Nb2CSTe (P3m1) | r2SCAN+D3(BJ) | volume of the unit cell (Z = 1): 87.77 Å³ | volume per atom: 17.55 Å³
Ti2CuAl (Pmmm) | rev-vdW-DF2 | volume of the unit cell: 60.49 Å³ | number of formula units Z: 1
Cd3Zn2Se3Te2 (R3m) | DFT (r2SCAN) | volume of the unit cell (hexagonal axes): 697.8 Å³ | number of formula units Z: 3
Sr2NiTaO6 (I4/m) | r2SCAN+U | volume of the unit cell (20 atoms): 242.0 Å³
Cd3Ga2Te6 (C2) | r2SCAN+rVV10 | volume of the unit cell (Z = 2): 722.0 Å³ | volume per atom: 32.82 Å³
Li3Ga3Ge2Si (P-4m2) | DFT (r2SCAN) | volume of the unit cell (18 atoms): 311.2 Å³ | volume per atom: 17.29 Å³
LiNa2SbSeS3 (Cm) | r2SCAN+SOC | volume of the unit cell: 380.6 Å³ | number of atoms in the cell: 16 | volume per atom: 23.79 Å³
Ba3PtO (P3m1) | r2SCAN+rVV10 | volume of the unit cell: 170.9 Å³ | number of atoms in the cell: 5
ordered PtGe0.25Si0.75 (Pm) | DFT (PBEsol) | volume of the unit cell (8 atoms): 121.8 Å³
K6OSe2 (P-3m1) | DFT (PBEsol) | volume of the unit cell: 251.9 Å³ | number of atoms in the cell: 9 | volume per atom: 27.99 Å³
LiAgPtSn (F-43m) | DFT (LDA) | volume of the unit cell: 252.8 Å³ | number of formula units Z: 4 | volume per atom: 15.80 Å³
Ti6O (P-31m) | DFT (LDA) | volume of the unit cell: 100.6 Å³ | number of formula units Z: 1 | volume per atom: 14.37 Å³